DFT results

With PET-OMat-S (machine-learned potential), we obtain for trigonal SrSn₂Te₃ (strontium tin telluride) (P3̄m1) a unit cell volume (Z = 1) of 209.3 Å³ and a volume per atom of 34.88 Å³.

With LDA, we obtain for trigonal CaAs₂O₆ (P3̄1m) a conventional cell volume (9 atoms) of 101.2 Å³.

With r2SCAN, we obtain for trigonal LiHgIr₂Te₄ (lithium mercury iridium telluride) (P3̄m1) a unit cell volume (Z = 1) of 199.4 Å³ and a volume per atom of 24.93 Å³.

Calculations on tetragonal Mn₂RbSbO (I4mm) with r2SCAN yield a unit-cell volume (Z = 2) of 229.9 Å³.

With HSE06, we obtain for orthorhombic ScB₃O₆ (Ibam) a unit cell volume of 355.6 Å³ and a number of atoms in the cell of 40.

Calculations on monoclinic InAl₂GaAsBi₃ (Pm) with Hartree-Fock yield a unit-cell volume (8 atoms) of 252.7 Å³.

With LDA, we obtain for tetragonal Al₄InAs₄Sb (I4̄m2) a cell volume V of 489.0 Å³, a number of atoms in the cell of 20 and a volume per atom of 24.45 Å³.

Calculations on orthorhombic MgCd₂Se₃ (magnesium cadmium selenide) (Imm2) with r2SCAN yield a conventional cell volume of 334.3 Å³, a number of formula units Z of 2 and a volume per atom of 27.86 Å³.